## CuLaF₅ (C2/c)
r2SCAN results
theoretical band gap: 1.5 eV

## Co₃La₂SrO₉ (C2/c)
HSE06 results
theoretical band gap: 0.2 eV

## MnCd₂PbCl₈ (P2/m)
r2SCAN+U+rVV10 results
theoretical band gap: 3.4 eV

## KNiAu₃C₆N₆ (P312)
HSE06 results
theoretical band gap: 2.9 eV

## ZnCdHg₂S₄ (I-42m)
HSE06 results
theoretical band gap: 1.4 eV

## HgCd₃Se₄ (Pm-3m)
HSE03 results
theoretical band gap: 0.0 eV

## Bi₂YbO₄I (P4/mmm)
r2SCAN results
theoretical band gap: 0.5 eV

## CrCs₂H₄F₁₀ (P2₁/c)
r2SCAN+U results
theoretical band gap: 1.3 eV

## AgRb₃Si₄ (Pmmn)
HSE06 results
theoretical band gap: 1.7 eV

## AlMn₃Cr₂ (P4/mmm), +1.5% biaxial strain in the (001) plane
HSE06 results
theoretical band gap: 0.0 eV

## BiSr₂Br (R-3m)
HSE06 results
theoretical band gap: 1.1 eV

## GaRb₃S₃ (C2/m)
HSE06 results
theoretical band gap: 3.7 eV